r²SCAN gives LuLa3O (Pm-3m) a net moment per formula unit of 0.00 μB. r2SCAN+U gives leningradite V2Cu3PbO8Cl2 a net moment per formula unit of 0.00 μB.